Simulation summary

| compound | space group | system | functional | remark | result |
|---|---|---|---|---|---|
| imiterite (HgAg2S2) | P2_1/c | - | rev-vdW-DF2 | - | net magnetic moment μ 0.0 μB per atom |
| Y4Mo2Al3C3 (yttrium molybdenum aluminum carbide) | C2/c | - | r²SCAN | - | N(EF) 0.46 per eV per atom |
| BaZrN2 (barium zirconium nitride) | P4/nmm | - | r²SCAN | - | wavenumber of the lowest-lying optical phonon at the Brillouin zone centre (negative if imaginary) 77.96 1/cm; average ε∞ 6.764; long-wavelength refractive index n∞ averaged over polarisation directions 2.601 |
| YAB (YAB) | - | yttrium-site magnesium | r2SCAN with HSE06 band edges | further charges may be stable | ZPL of the conduction-band-to-defect transition (initial charge state 0) 6.03 eV; Franck–Condon shift for electron capture at charge 0 1.34 eV; mean phonon energy ħω for electron capture at q = 0 101 meV; Huang–Rhys factor (lower bound) for electron capture in the 0 charge state 13.2; classical energy barrier to non-radiative electron capture by the defect in charge state 0 4.12 eV; luminescence band maximum for radiative capture of an electron by the defect with charge 0 4.70 eV |
| Zr2HfS3Te3 | Cm | at p = 3 GPa | r2SCAN+D3(BJ) | - | unit cell dimension a 19.39 angstrom; cell parameter along the b axis 3.716 angstrom; unit-cell edge length c 6.218 angstrom; calculated density 6.243 g cm⁻³; mean nearest-neighbour distance 2.625 angstrom; minimum first-shell distance around Hf 2.466 angstrom |
| LaYCo2Ge4 | Amm2 | - | r²SCAN | - | number of electrons in occupied 3d states per Co atom 8.0; cobalt 3d band centre (filled states only, Fermi level at zero) -1.62 eV; number of electrons in occupied 4s states per Ge atom 1.4; germanium 4s band centre (filled states only, Fermi level at zero) -8.91 eV; number of electrons in occupied 4p states per Ge atom 2.9; germanium 4p band centre (filled states only, Fermi level at zero) -3.23 eV |
| Al0.75B0.25N | P63mc | random alloy | r²SCAN | - | V/N 9 Å³ per atom |
| Cu3Nb2O8 | P-1 | at 600 K | r²SCAN | - | lattice thermal conductivity κL of an individual 100 nm crystallite along the a axis 2.0 W/(m·K); κL ∥ b (within one 100 nm grain) 1.5 W/(m·K); lattice thermal conductivity along the c axis within a single 100 nm grain 2.0 W/(m·K) |
| Co10Ni2Pd4N3 | I4/mmm | - | r²SCAN | - | net magnetic moment μ 1.1 μB per atom |
| InB4O7 | Pmn2_1 | - | r2SCAN shifted to the HSE06 gap | - | computed absorption onset relative to the band gap 0.01 eV; lowest photon energy with direct absorption coefficient α_dir ≥ 10 μm⁻¹ 1.82 eV |
| Pt-Zn-Al compound Pt9ZnAl17 | I-4m2 | (100) face | r²SCAN | - | γ_surf 1.5 J m⁻² |
| Rb3La2UTe6 (rubidium lanthanum uranium telluride) | C2/m | - | r2SCAN+rVV10 | - | VBM offset between the two spin channels 1.39 eV; opposite-spin conduction band edge above the CBM 0.13 eV |
| CrLaTeO6 | P-31c | neutral vacant chromium site, under chromium-rich conditions | r2SCAN+U | - | net magnetic moment change Δμ 2 μ_B |
| SrAg2As2 | P4/nmm | - | r²SCAN | - | Im ε_inter at ħω = 3 eV 9.5; Im ε_inter at ħω = 5 eV 7.5 |
| LiGaW2O8 (lithium gallium tungsten oxide) | P2/c | tungsten-site niobium | r2SCAN with HSE06 band edges | - | unpaired electron number in the q = +2 state 1; unpaired electron number in the q = +1 state 0.00; unpaired electron number in the q = -1 state 0.00 |
| Sr4SbNTe | Cmcm | conduction electrons | r2SCAN + SOC | The undoped crystal's own electrons and holes change the coefficient by 10 μV/K or more up to 10¹⁸ per cm³ at 900 K, and the second set's often at heavier doping and lower temperature too. Those values hang on the gap, and on giving electrons and holes the same relaxation time. r2SCAN usually makes a gap too narrow. HSE06 gives these bands a gap of 1.09 eV | thermoelectric power (TEP) at 900 K with doping of 1e+18 per cubic centimetre -338 uV/K; thermoelectric power (TEP) at 900 K with doping of 1e+19 per cubic centimetre -314 uV/K; thermoelectric power (TEP) at 900 K with doping of 1e+20 per cubic centimetre -142 uV/K |
| Ca-Rh-Sn compound CaRh2Sn | Fm-3m | - | r²SCAN | - | 400–700 nm absorption cross section per volume of a sphere in water in the small-particle limit 15 μm²/μm³; 700–1350 nm absorption cross section per volume of a sphere in water in the small-particle limit 6.0 μm²/μm³ |
| SnCdSbAs | Cc | calculated at 600 K | r2SCAN+rVV10 | - | phonon thermal conductivity 2.2 W/(m·K); isotope-pure lattice thermal conductivity (LTC) 2.2 W/(m·K); lattice thermal conductivity κL for 100 nm grains 1.3 W/(m·K); lattice thermal diffusivity 1.7 mm²/s; CV per unit volume 1.32 MJ/(m³ K); heat-capacity-weighted anharmonic phonon linewidth as a percentage of frequency 4.3 |
| YCo3B2 (yttrium cobalt boride) | P6/mmm | (10-10) face, outermost layer B, subsurface 2 Co | r²SCAN | - | work function 5.3 eV |
| Ruddlesden–Popper Sr3V2O7 | I4/mmm | - | spin-polarised G₀W₀@HSE06 (with PBEsol+U's spin-orbit coupling added) | - | energy separation between spin-up and spin-down conduction band minima from one-shot GW on HSE06 with spin-orbit interaction 0.00 eV; fundamental gap from one-shot GW on top of HSE06 including spin–orbit effects 2.26 eV; HSE06+G0W0+SOC energy of the lowest empty d level relative to the conduction band minimum 0.00 eV |
| CuCeBaSe2S | Cmcm | - | r2SCAN+rVV10 | - | energy above the hull (EAH) 0.0 meV per atom; energy of cohesion 5.08 eV per atom; calculated density 5.70 g cm⁻³ |
| SrTa4O11 (strontium tantalum oxide) | P6_322 | (10-12) face, outermost layer O, subsurface Ta2O, O and 5 O | r²SCAN | - | position of filled surface states above the valence band edge 0.27 eV; energy separation of unfilled surface states below the conduction-band bottom 0.50 eV; mean in-plane tensile surface stress 0.4 N/m |
| Sc-Hf-Al compound Sc3HfAl8 | R3m | - | r²SCAN | - | bulk resistivity times mean free path along the axis where the product is largest 27.2 ×10⁻¹⁶ Ω m² |
| BiInTl3Ba4As3 | Cm | - | GGA-PBEsol | doubtful | average ε∞ 14.87; long-wavelength refractive index n∞ averaged over polarisation directions 3.857 |
| Pd6AuAl2 | C2/m | - | r²SCAN | - | Drude plasma energy ħΩ_p 5.23 eV; r.m.s. Fermi speed 7.03 ×10⁵ m/s; product of resistivity and mean free path 13.2 ×10⁻¹⁶ Ω m²; lowest plasma frequency ωp 4.36 eV; highest plasma frequency ωp in any direction 6.09 eV; ρλ product along the best axis 10.2 ×10⁻¹⁶ Ω m² |
| RuAsSe | P2_1 | selenium-site phosphorus, 2a (0.16, 0.37, 0.57), allowed μi giving the lowest defect ΔHf | r2SCAN with HSE06 band edges | - | energy of formation for net charge 0 with the electron chemical potential at the VBM 1.21 eV; energy of formation for net charge -1 with the electron chemical potential at the VBM 1.23 eV |
| CuZrSiP | P4/nmm | - | r2SCAN + SOC | The undoped crystal's own electrons and holes change the coefficient by 10 μV/K or more up to 10²¹ per cm³ at 300 K, up to 10²¹ at 600 K and up to 10²¹ at 900 K, and the second set's often at heavier doping and lower temperature too. Those values, of which some even have their sign reversed, hang on the overlap, and on giving electrons and holes the same relaxation time. r2SCAN can close a real gap. HSE06 gives these bands no gap | intrinsic conductivity normalised by the relaxation time τ at 300 K 220 ×10¹⁸ per Ω m s; intrinsic conductivity normalised by the relaxation time τ at 600 K 210 ×10¹⁸ per Ω m s; intrinsic conductivity normalised by the relaxation time τ at 900 K 210 ×10¹⁸ per Ω m s |
| Zn5In2S8 (zinc indium sulfide) | I-4m2 | - | r²SCAN | - | vibrational frequency with the highest IR intensity 249 1/cm; intensity of the strongest IR band 1473 km/mol; total infrared intensity 4162 km/mol; frequency of the highest polar LO mode 354 1/cm |
| C9H11NO3S | P2_1/m | - | r2SCAN+rVV10 | - | number of electrons in occupied 2p states per N atom 3.7; VBM-referenced center of mass of the occupied N 2p partial DOS -6.36 eV; number of electrons in occupied 3p states per S atom 4.4; VBM-referenced center of mass of the occupied S 3p partial DOS -1.11 eV |
| Ca-Au-Cd compound CaAuCd3 | I4mm | - | HSE | - | K0 48 GPa |
| La2Si2I | Imma | - | r2SCAN+rVV10 | - | Im ε_inter at ħω = 0.5 eV 14; Im ε_inter at ħω = 0.75 eV 11; Im ε_inter at ħω = 1 eV 11; Im ε_inter at ħω = 1.25 eV 11; Im ε_inter at ħω = 1.5 eV 13; Im ε_inter at ħω = 2 eV 13 |
| hexagonal Nb3Se4(10-10) on top of cubic GaAs(110) | - | - | r2SCAN+rVV10 | - | shortest distance across the interface 2.59 angstrom; dipole potential step across the interface -1.30 eV |